crystal, symmetry, theory, result
monoclinic AgMgNa₃O₆Te, C2, r2SCAN meta-GGA, elastic shear modulus 39 GPa; Young's modulus 103 GPa
monoclinic AgCuSe (silver copper selenide), Cm, r2SCAN meta-GGA, average QTAIM atomic volume of Ag 21.0 Å^3; average QTAIM atomic volume of Cu 14.6 Å^3; average QTAIM atomic volume of Se 25.4 Å^3